## EuO4Ta (P2/c)
r²SCAN results
energy above hull: 0.0 meV/atom
cohesive energy: 6.84 eV/atom
density: 8.65 g/cm³
formation energy with spin-orbit coupling: -3.241 eV/atom

## LaHI2 (R3m)
r²SCAN+rVV10 results
energy above hull: 0.0 meV/atom
cohesive energy: 3.88 eV/atom
density: 5.46 g/cm³
formation energy with spin-orbit coupling: -1.504 eV/atom

## Br8PuSr2Tl (P2/m)
r²SCAN+rVV10 results
energy above hull: 81 meV/atom
cohesive energy: 3.77 eV/atom
density: 4.69 g/cm³
formation energy with spin-orbit coupling: -1.924 eV/atom

## RbHgFe2Cl8 (C2/m)
r²SCAN+U+rVV10 results
energy above hull: 114 meV/atom
density: 3.38 g/cm³
formation energy with spin-orbit coupling: -1.128 eV/atom

## C14H13Cl2NO2S (P-1)
r²SCAN+rVV10 results
energy above hull: 249 meV/atom
cohesive energy: 4.85 eV/atom
density: 1.60 g/cm³

## Br8Cs3Cu2Tl (P-3m1)
r²SCAN+rVV10 results
energy above hull: 41 meV/atom
cohesive energy: 2.96 eV/atom
density: 4.58 g/cm³
formation energy with spin-orbit coupling: -1.178 eV/atom

## C10H2F4O2S (P-1)
r²SCAN+rVV10 results
energy above hull: 395 meV/atom
cohesive energy: 5.40 eV/atom
density: 2.03 g/cm³

## Cd3Cl8Tl2 (C2/m)
r²SCAN+rVV10 results
energy above hull: 42 meV/atom
cohesive energy: 2.83 eV/atom
density: 4.51 g/cm³
formation energy with spin-orbit coupling: -1.320 eV/atom